DFT results

Compound  Space group  Case  Method  Result
tetragonal CrRbF₃ perovskite  -  element: Cr  PET-OMat, harmonic (on a structure that the potential relaxed and DFT didn't)  MLIP ratio of the top to the bottom of the first phonon gap (1 if gapless) 1; zero-point energy from a machine-learned potential 36.0 meV atom⁻¹; vibrational entropy at 298 K from a machine-learning potential 167.0 J/(mol K); MLIP harmonic CV(298 K) 113.5 J/(mol K); average vibrational frequency of Cr from a machine-learning potential 228 1/cm; single-axis rms vibrational amplitude of chromium at 298 K with a machine learning interatomic potential 0.095 Å
ordered RuGe₀.₂₅Si₀.₇₅  R3, no. 146  -  DFT (PBEsol)  frequency of the lowest Γ-point optical mode (negative values denote imaginary frequencies) 148.3 1/cm; linear CTE α_avg (300 K) 5.719 ppm/K; thermodynamic Grüneisen parameter γth at 300 K 1.378; molar heat capacity at constant pressure and 300 K 44.10 J/(mol K); third-law entropy at 298.15 K 47.88 J/(mol K)